Within r2SCAN and r2SCAN+rVV10, SrCuTaS4 [P21/m] (remark: has imaginary modes) is found to have an optical dielectric constant of 5.24, a n of 2.29, a birefringence of 0.392, a below-gap reflectance of 0.154, an electronic polarizability of 23.8 Å³ per formula unit and a highest infrared-active longitudinal optical mode frequency of 471 1/cm.
Within DFT-HSE06, Sr4SbAsO [I4mm] is found to have an optical dielectric constant of 6.75, a n of 2.60, a birefringence of 0.049, a below-gap reflectance of 0.197 and an electronic polarizability of 31.8 Å³ per formula unit.
BiCrTiO6 [P42nm] was studied in r2SCAN+U and HSE06, where its optical dielectric constant equals 5.86, its ε0 − ε∞ equals 18.7, its n equals 2.42, its birefringence equals 0.237, its below-gap reflectance equals 0.172 and its electronic polarizability equals 15.1 Å³ per formula unit.
Experimentally, Mg3Al2Si3O12 (Ia-3d) has a refractive index of 1.71 (pyrope, garnet, at 589 nm). pyrope garnet Mg3Al2Si3O12 was studied in DFT-r2SCAN, where its optical dielectric constant equals 2.91, its ε0 − ε∞ equals 10.2, its n equals 1.71, its birefringence equals 0.000, its below-gap reflectance equals 0.068 and its electronic polarizability equals 17.4 Å³ per formula unit.
Within DFT-HSE06, BaC4O4 [I4/mcm] is found to have an optical dielectric constant of 3.05, a n of 1.75, a birefringence of 0.189, a below-gap reflectance of 0.074 and an electronic polarizability of 12.2 Å³ per formula unit.
Tl4V2O7 [P-3m1] was studied in DFT-HSE06, where its optical dielectric constant equals 4.77, its n equals 2.18, its birefringence equals 0.150, its below-gap reflectance equals 0.138 and its electronic polarizability equals 31.6 Å³ per formula unit.
Within DFT-r2SCAN, MgP2 [P43212] is found to have an optical dielectric constant of 6.88, an ε0 − ε∞ of 1.72, a n of 2.62, a birefringence of 0.194, a below-gap reflectance of 0.201 and an electronic polarizability of 10.9 Å³ per formula unit.
Within r2SCAN and HSE06, SrN [C2/m] is found to have an optical dielectric constant of 6.75, an ε0 − ε∞ of 7.07, a n of 2.60, a birefringence of 0.515, a below-gap reflectance of 0.197 and an electronic polarizability of 6.71 Å³ per formula unit.